First-principles data

Ag2Br8OsRb (P-1, no. 2), 189Os Mössbauer spectrum | r2SCAN+rVV10 | isomer shift δ at the Os site referred to the iridium-189 source: 0.81 mm/s
BaScOsO6 (P312), 189Os Mössbauer spectrum | r2SCAN meta-GGA | isomer shift δ at the Os site referred to the iridium-189 source: -1.83 mm/s